Calculated properties

According to PBEsol+DMFT at 600 K with a fixed double counting, ZrW₇ [Im3̄m] has a smaller of the magnetic-ion shares of the valence and conduction band edge states in DMFT, taken as 0 when no gap exists or a wide band sets it of 0.00 %.

According to PBEsol+DMFT at 600 K with a fixed double counting, CuFe₂S₄ [R3m] (double counting: fixed, kelvin: 600) has a smaller of the magnetic-ion shares of the valence and conduction band edge states in DMFT, taken as 0 when no gap exists or a wide band sets it of 0.00 %.

According to r²SCAN+DMFT at 600 K with J = 0.44 eV and a fixed double counting, Co4Pd5 [I4/mmm] (j: 0.44, double counting: fixed, bands: r2scan, kelvin: 600) has a smaller of the magnetic-ion shares of the valence and conduction band edge states in DMFT, taken as 0 when no gap exists or a wide band sets it of 0.00 %.

At the PBEsol+DMFT at 600 K level, CaNb₄O₆ [P4/mmm] shows a smaller of the magnetic-ion shares of the valence and conduction band edge states in DMFT, taken as 0 when no gap exists or a wide band sets it of 0.00 %.

At the PBEsol+DMFT at 600 K with a fixed double counting level, Fe3Co3Si2 [R3m] shows a smaller of the magnetic-ion shares of the valence and conduction band edge states in DMFT, taken as 0 when no gap exists or a wide band sets it of 0.00 % and a mean persistent Fe moment (DMFT) of 1.93 Bohr magnetons.

At the PBEsol+DMFT at 600 K level, AlVBO₄ [P4₁22] shows a smaller of the magnetic-ion shares of the valence and conduction band edge states in DMFT, taken as 0 when no gap exists or a wide band sets it of 83 %.

At the PBEsol+DMFT at 600 K with a fixed double counting level, Co₁₂Ni [R3̄] (double counting: fixed, bands: pbesol, kelvin: 600) shows a smaller of the magnetic-ion shares of the valence and conduction band edge states in DMFT, taken as 0 when no gap exists or a wide band sets it of 0.00 %.

At the r²SCAN+DMFT at 600 K with a fixed double counting level, TaMn2Fe6 [I41/amd] (double counting: fixed, bands: r2scan, kelvin: 600) shows a smaller of the magnetic-ion shares of the valence and conduction band edge states in DMFT, taken as 0 when no gap exists or a wide band sets it of 0.00 %.

According to r²SCAN+DMFT at 600 K with a fixed double counting, AcCoNi₄ [Cmmm] (double counting: fixed, bands: r2scan, kelvin: 600) has a smaller of the magnetic-ion shares of the valence and conduction band edge states in DMFT, taken as 0 when no gap exists or a wide band sets it of 0.00 %.

According to r²SCAN+DMFT at 600 K with a fixed double counting, 1T-CoTe₂ (double counting: fixed, bands: r2scan, kelvin: 600) has a smaller of the magnetic-ion shares of the valence and conduction band edge states in DMFT, taken as 0 when no gap exists or a wide band sets it of 0.00 %.

According to r²SCAN+DMFT at 600 K with no U on the anions and a fixed double counting, LaCoSb₂ [P4/nmm] (double counting: fixed, bands: r2scan, kelvin: 600) has a smaller of the magnetic-ion shares of the valence and conduction band edge states in DMFT, taken as 0 when no gap exists or a wide band sets it of 0.00 %.

At the PBEsol+DMFT at 600 K level, Mn2TiO4 [P4322] shows a smaller of the magnetic-ion shares of the valence and conduction band edge states in DMFT, taken as 0 when no gap exists or a wide band sets it of 2 %.

At the PBEsol+DMFT at 600 K with a fixed double counting level, V₃W₃Si₂ [Pmm2] (double counting: fixed, bands: pbesol, kelvin: 600) shows a smaller of the magnetic-ion shares of the valence and conduction band edge states in DMFT, taken as 0 when no gap exists or a wide band sets it of 0.00 %.

According to r²SCAN+DMFT at 600 K with a fixed double counting, Co4Ni4Pd [I4/mmm] (double counting: fixed, bands: r2scan, kelvin: 600) has a smaller of the magnetic-ion shares of the valence and conduction band edge states in DMFT, taken as 0 when no gap exists or a wide band sets it of 0.00 %.

At the PBEsol+DMFT at 600 K with a fixed double counting level, NiGaSn [Pnma] (double counting: fixed, bands: pbesol, kelvin: 600) shows a smaller of the magnetic-ion shares of the valence and conduction band edge states in DMFT, taken as 0 when no gap exists or a wide band sets it of 0.00 %.

According to PBEsol+DMFT at 600 K with a fixed double counting, YCoGe [Pnma] (double counting: fixed, bands: pbesol, kelvin: 600) has a smaller of the magnetic-ion shares of the valence and conduction band edge states in DMFT, taken as 0 when no gap exists or a wide band sets it of 0.00 %.

At the PBEsol+DMFT at 600 K level, V₇CrGa₄N₄ [P6₃mc] (double counting: following, bands: pbesol, kelvin: 600) shows a smaller of the magnetic-ion shares of the valence and conduction band edge states in DMFT, taken as 0 when no gap exists or a wide band sets it of 0.00 %.

According to r²SCAN+DMFT at 1200 K, Li₉V₅Si₂O₁₆ [P1̄] (double counting: following, bands: r2scan, kelvin: 1200) has a smaller of the magnetic-ion shares of the valence and conduction band edge states in DMFT, taken as 0 when no gap exists or a wide band sets it of 89 %.

According to r²SCAN+DMFT at 600 K with a fixed double counting, ThFe₂GaC [Cmcm] (double counting: fixed, bands: r2scan, kelvin: 600) has a smaller of the magnetic-ion shares of the valence and conduction band edge states in DMFT, taken as 0 when no gap exists or a wide band sets it of 0.00 %.

At the PBEsol+DMFT at 600 K with a fixed double counting level, Lu2Ni2Al [Immm] shows a smaller of the magnetic-ion shares of the valence and conduction band edge states in DMFT, taken as 0 when no gap exists or a wide band sets it of 0.00 %.

At the r²SCAN+DMFT at 600 K with a fixed double counting level, Ni₂CoS₆ [Pbca] (double counting: fixed, bands: r2scan, kelvin: 600) shows a smaller of the magnetic-ion shares of the valence and conduction band edge states in DMFT, taken as 0 when no gap exists or a wide band sets it of 0.00 %.

At the PBEsol+DMFT at 600 K with U = 5.6 eV and a fixed double counting level, HfFe₆Ga₆ [Immm] (u: 5.6, double counting: fixed, bands: pbesol, kelvin: 600) shows a smaller of the magnetic-ion shares of the valence and conduction band edge states in DMFT, taken as 0 when no gap exists or a wide band sets it of 0.00 %.

According to PBEsol+DMFT at 600 K with a fixed double counting, Co₃In₂Sn₂ [Immm] has a smaller of the magnetic-ion shares of the valence and conduction band edge states in DMFT, taken as 0 when no gap exists or a wide band sets it of 0.00 %.

According to PBEsol+DMFT at 600 K with a fixed double counting, Ta₃Mn₃C [I4₁md] (double counting: fixed, bands: pbesol, kelvin: 600) has a smaller of the magnetic-ion shares of the valence and conduction band edge states in DMFT, taken as 0 when no gap exists or a wide band sets it of 0.00 %.

At the PBEsol+DMFT at 600 K with a fixed double counting level, CoNi₆Ga [P6̄m2] (double counting: fixed, bands: pbesol, kelvin: 600) shows a smaller of the magnetic-ion shares of the valence and conduction band edge states in DMFT, taken as 0 when no gap exists or a wide band sets it of 0.00 %.

At the r²SCAN+DMFT at 600 K with a fixed double counting level, MnFe₃B₅ [Cmcm] (double counting: fixed, kelvin: 600) shows a smaller of the magnetic-ion shares of the valence and conduction band edge states in DMFT, taken as 0 when no gap exists or a wide band sets it of 0.00 %.

At the PBEsol+DMFT at 600 K with U = 7.8 eV level, Li₂Cu₅Si₄O₁₄ [P1̄] (u: 7.8, double counting: following, bands: pbesol, kelvin: 600) shows a smaller of the magnetic-ion shares of the valence and conduction band edge states in DMFT, taken as 0 when no gap exists or a wide band sets it of 52 %.

At the PBEsol+DMFT at 600 K with a fixed double counting level, Mg₅Rh₆Sb [Immm] shows a smaller of the magnetic-ion shares of the valence and conduction band edge states in DMFT, taken as 0 when no gap exists or a wide band sets it of 0.00 %.

At the r²SCAN+DMFT at 600 K with U = 5.3 eV, J = 0.66 eV and a fixed double counting level, CaLa₂Fe₃Ru₃Ge₆ [I4̄m2] (u: 5.3, j: 0.66, double counting: fixed, bands: r2scan, kelvin: 600) shows a smaller of the magnetic-ion shares of the valence and conduction band edge states in DMFT, taken as 0 when no gap exists or a wide band sets it of 0.00 %.

At the PBEsol+DMFT at 600 K with a fixed double counting level, Fe2Co2Al7 [C2/m] shows a smaller of the magnetic-ion shares of the valence and conduction band edge states in DMFT, taken as 0 when no gap exists or a wide band sets it of 0.00 % and a mean persistent Fe moment (DMFT) of 0.68 Bohr magnetons.

At the PBEsol+DMFT at 600 K level, SrV₃O₇ [Pmmn] shows a smaller of the magnetic-ion shares of the valence and conduction band edge states in DMFT, taken as 0 when no gap exists or a wide band sets it of 81 %.

According to PBEsol+DMFT at 600 K, Ba₃MnN₃ [P6₃/m] has a smaller of the magnetic-ion shares of the valence and conduction band edge states in DMFT, taken as 0 when no gap exists or a wide band sets it of 0.00 %.